DFT results

According to r2SCAN+rVV10, BiGaCa$_{2}$Sb (Pmmn) has a net magnetic moment of 0.00 μB/formula unit.

At the r²SCAN level, Y2Au4ZnIn (R-3m) shows a total spin moment per formula unit of 0.00 μB.